- ScVB3 (Cmcm): r²SCAN first-neighbor distance r(B–B) 1.77 Å, V–B nearest-neighbor distance 2.29 Å, Sc–B nearest-neighbor distance 2.43 Å